DFT results

Compound	Symmetry	Functional	Result
ZrCuSn	P63/mmc	r2SCAN	maximum ρλ over the transport axes 44.3 ×10⁻¹⁶ Ω m²
Ti₄Au₃Sn₂	C2/m, monoclinic	r2SCAN	maximum ρλ over the transport axes 102 ×10⁻¹⁶ Ω m²
Y₄CoRh	C2/c, monoclinic	r2SCAN	maximum ρλ over the transport axes 58.4 ×10⁻¹⁶ Ω m²; transport spin polarisation -48 %
Zr₂Pd₈Si	Immm, orthorhombic	r2SCAN	maximum ρλ over the transport axes 52.1 ×10⁻¹⁶ Ω m²
Ba₂Au₄Zn₃Ge	P4̄m2, tetragonal	r2SCAN	maximum ρλ over the transport axes 52.8 ×10⁻¹⁶ Ω m²
YZn11	I41/amd	r2SCAN	maximum ρλ over the transport axes 25.0 ×10⁻¹⁶ Ω m²
Y₃NiIn₂Ga₃	P6̄2m, hexagonal	r2SCAN	maximum ρλ over the transport axes 37.9 ×10⁻¹⁶ Ω m²
Y4ZrSi3	P-31m	r2SCAN	maximum ρλ over the transport axes 44.6 ×10⁻¹⁶ Ω m²; transport spin polarisation 1 %
TaMo₃BeB₃	Amm2, orthorhombic	r2SCAN	maximum ρλ over the transport axes 12.7 ×10⁻¹⁶ Ω m²
TbPdSn	Pnma, orthorhombic	r2SCAN	maximum ρλ over the transport axes 26.2 ×10⁻¹⁶ Ω m²
SrPd₂P	Pnma, orthorhombic	r2SCAN	maximum ρλ over the transport axes 74.1 ×10⁻¹⁶ Ω m²
Zr4FePt	P4/mcc	r2SCAN	maximum ρλ over the transport axes 19.3 ×10⁻¹⁶ Ω m²; transport spin polarisation 14 %